Simulation summary

r²SCAN predicts that CsPb2IF4 [No. 123] has a theoretical electronic band gap of 2.7 eV.

As measured, unstrained BeO (P63mc) has a band gap of 10.59 eV (ground-state structure, not zinc-blende; at Γ). HSE12s gives wurtzite beryllium oxide (-3.6% strain along [1-100], no Poisson relaxation) a theoretical electronic band gap of 10.3 eV.

HSE06 gives K2(BF4)F2 [No. 8] a theoretical electronic band gap of 4.7 eV.

HSE06 gives CaGe4O9 [No. 5] (biaxially strained by +1% in the (010) plane) a theoretical electronic band gap of 5.1 eV.

r2SCAN+rVV10 gives Nb3Rh7 [No. 12] a theoretical electronic band gap of 0.0 eV.

HSE06 predicts that CaNiSi2 [No. 166] has a theoretical electronic band gap of 0.0 eV.

HSE06 predicts that SrPdRhGe2 [No. 119] (at the lattice parameters of CaPdRhGe2) has a theoretical electronic band gap of 0.0 eV.

r²SCAN gives the (010) surface of Fe5Si [Cmmm] (11.8 Å film) a theoretical electronic band gap of 0.0 eV.

WC predicts that LaBiAl2O6 [P4/mmm] has a theoretical electronic band gap of 2.9 eV.

PBEsol gives a NbFe2In(110) slab [No. 225] (4.3 Å thin film) a theoretical electronic band gap of 0.0 eV.

r²SCAN gives Pu2Tc2Ge2C [No. 12] a theoretical electronic band gap of 0.0 eV.

r2SCAN+rVV10 predicts that Rb2NbI2Cl4 [No. 69] has a theoretical electronic band gap of 0.4 eV.

LAK predicts that RuCuZn [No. 129] (at the lattice parameters of RuCuAl) has a theoretical electronic band gap of 0.0 eV.

HSE06 gives CuGa3As2Se2 [No. 115] a theoretical electronic band gap of 1.0 eV.

HSE06 predicts that CuVF6 [P-1] has a theoretical electronic band gap of 3.4 eV.

As measured, BaF2 (fluorite, Fm-3m) has a band gap of 10.59 eV (low temperature). HSE06 predicts that hexagonal barium fluoride has a theoretical electronic band gap of 8.0 eV.

HSE06 gives Eu2YbNbO6 [P21/c] a theoretical electronic band gap of 1.1 eV.

HSE06 gives C6H6S6 [No. 14] a theoretical electronic band gap of 3.3 eV.

r²SCAN gives In3B2As2Sb3 [No. 8] a theoretical electronic band gap of 0.0 eV.

HSE06 predicts that Ce4PuS10 [No. 87] has a theoretical electronic band gap of 1.6 eV.

r²SCAN gives SiP4 [No. 166] a theoretical electronic band gap of 0.0 eV.

rSCAN gives Ta2Si3C5 [P3m1] (-2.25% uniaxial strain along [0001]) a theoretical electronic band gap of 0.0 eV.

r2SCAN+rVV10 gives BiSc3Te6 [Fdd2] a theoretical electronic band gap of 0.9 eV.

r2SCAN+rVV10 gives CuAl2(SeO3)4 [No. 14] a theoretical electronic band gap of 1.8 eV.